hexagonal sodium bismuthide in P63/mmc; MACE-MPA-0 (machine-learned potential); cell volume (Z = 2) 252.6 Å³